First-principles data

When SnMoS2Se2 in P-6m2, no. 187 is calculated with r²SCAN+D3(BJ), the unit cell volume is 129.1 Å³, the number of formula units Z is 1 and the volume per atom is 21.52 Å³. When KRbCdSiS4 in I222 is calculated with r2SCAN, the cell volume is 404.4 Å³ and the number of formula units Z is 2. When VNaCs2O4 in Cmc2_1, no. 36 is calculated with PBE, the cell volume V is 699.5 Å³ and the number of atoms in the cell is 32. We ran PBE on HgAsSe2 in R-3m, no. 166 and found that its unit cell volume (hexagonal axes) is 285.7 Å³ and its number of atoms in the cell is 12. When Bi2Ti2SrO in P4/mmm, no. 123 is calculated with r2SCAN, the unit cell volume (6 atoms) is 139.1 Å³. We ran r2SCAN on In4AsP3 in Cm and found that its conventional cell volume is 422.6 Å³ and its number of formula units Z is 2. We ran r2SCAN on Cd2Ag3Sr in P6/mmm, no. 191 and found that its unit-cell volume is 137.1 Å³, its number of formula units Z is 1 and its volume per atom is 22.85 Å³. We ran PET-OMAD-S (machine-learned potential) on Sn3In3Lu2 in Pmm2, no. 25 and found that its conventional cell volume (8 atoms) is 192.3 Å³. When MoTaS3Te in P3m1, no. 156 is calculated with rVV10, the unit cell volume is 126.5 Å³ and the number of formula units Z is 1. When LaLuO3 in P3m1 is calculated with r2SCAN, the unit-cell volume is 72.04 Å³ and the number of atoms in the cell is 5. We ran optB88-vdW on Sr2IrCoSi2 in P-4m2 and found that its cell volume V (6 atoms) is 135.8 Å³. When ordered Hf0.5Ti0.5Te2 in P2/c, no. 13 is calculated with r²SCAN+D3(BJ), the cell volume is 347.1 Å³ and the number of atoms in the cell is 12.